First-principles data

With r2SCAN+rVV10 with HSE06 band edges, we obtain for the Ta2Se–MoSi2N4 monolayer interface (remark: this method failed a lab check: a barrier's change between two contacts, against spectra) a Schottky barrier Φn of 0.254 eV and a Schottky barrier Φp of 2.12 eV. Calculations on CdC7H2O6·3H2O in No. 1 with r²SCAN yield an elastic constant C11 of 56.9 GPa, an elastic constant C12 of 29.1 GPa, an elastic constant C13 of 30.2 GPa, an elastic constant C22 of 37.5 GPa, an elastic constant C23 of 29.4 GPa and an elastic constant C33 of 80.2 GPa. Calculations on C16H20B2N2 in No. 2 with derived from the Bethe-Salpeter equation (on r2SCAN's bands) and from G0W0 with the Bethe-Salpeter equation (from r2SCAN) yield a singlet exciton energy minus twice the triplet exciton energy of 0.20 eV and a first triplet excitation energy of 1.54 eV. With optPBE-vdW, we obtain for the ScTiSi(001) surface in No. 129 (14.3 Å thick layer) a specific surface energy of 1.11 J m⁻².